| Crystal | Symmetry | Functional | Result |
|---|---|---|---|
| intermetallic Ti$_5$WRu$_6$ | Immm, No. 71 | DFT-r2SCAN | mean Bader charge on titanium atoms 1.45 e; mean Bader charge on tungsten atoms 0.50 e; mean Bader charge on ruthenium atoms -1.29 e |
| Y$_4$Ge$_5$Si$_2$ | P2/m, No. 10 | DFT-r2SCAN | mean Bader charge on yttrium atoms 1.62 e; mean Bader charge on germanium atoms -0.92 e; mean Bader charge on silicon atoms -0.92 e |
| WTeBr9 | P21/m | r²SCAN+U+rVV10 | mean Bader charge on tungsten atoms 1.98 e; mean Bader charge on tellurium atoms 1.42 e; mean Bader charge on bromine atoms -0.38 e |
| strontium rhodium niobium oxide Sr$_8$Rh$_3$NbO$_{16}$ | I$\bar{4}$2m, No. 121 | DFT-r2SCAN | mean Bader charge on strontium atoms 1.60 e; mean Bader charge on rhodium atoms 1.53 e; mean Bader charge on niobium atoms 2.77 e; mean Bader charge on oxygen atoms -1.26 e |
| yttrium nickel indium germanide Y$_2$Ni$_4$InGe$_3$ | P$\bar{4}$m2, No. 115 | DFT-r2SCAN | mean Bader charge on yttrium atoms 1.75 e; mean Bader charge on nickel atoms -0.55 e; mean Bader charge on indium atoms 0.13 e; mean Bader charge on germanium atoms -0.48 e |
| CuIn2SbO6 | R3 | DFT-r2SCAN | mean Bader charge on copper atoms 0.75 e; mean Bader charge on indium atoms 1.98 e; mean Bader charge on antimony atoms 2.97 e; mean Bader charge on oxygen atoms -1.28 e |
| calcium tin ruthenium oxide CaSnRuO$_6$ | P$\bar{3}$1c, No. 163 | DFT-r2SCAN | mean Bader charge on calcium atoms 1.67 e; mean Bader charge on tin atoms 2.55 e; mean Bader charge on ruthenium atoms 2.27 e; mean Bader charge on oxygen atoms -1.08 e |
| intermetallic Au$_4$In$_2$SnBi | Fmmm, No. 69 | DFT-r2SCAN | mean Bader charge on gold atoms -0.72 e; mean Bader charge on indium atoms 0.76 e; mean Bader charge on tin atoms 0.77 e; mean Bader charge on bismuth atoms 0.61 e |
| β-Li3TaO4 | C2/c | DFT-r2SCAN | mean Bader charge on lithium atoms 0.90 e; mean Bader charge on tantalum atoms 2.93 e; mean Bader charge on oxygen atoms -1.41 e |
| Dy$_2$Cu(SO$_4$)$_2$(TeO$_3$)$_2$ | P$\bar{1}$, No. 2 | r²SCAN+U | mean Bader charge on dysprosium atoms 2.32 e; mean Bader charge on copper atoms 1.27 e; mean Bader charge on tellurium atoms 2.43 e; mean Bader charge on sulfur atoms 4.09 e; mean Bader charge on oxygen atoms -1.35 e |
| barium chromium sulfide BaCrS$_3$ | Cm, No. 8 | DFT-r2SCAN | mean Bader charge on barium atoms 1.55 e; mean Bader charge on chromium atoms 1.40 e; mean Bader charge on sulfur atoms -0.98 e |
| CmCr$_2$B$_6$ | Immm, No. 71 | DFT-r2SCAN | average Bader charge of Cm 1.44 e; mean Bader charge on chromium atoms 0.94 e; mean Bader charge on boron atoms -0.55 e |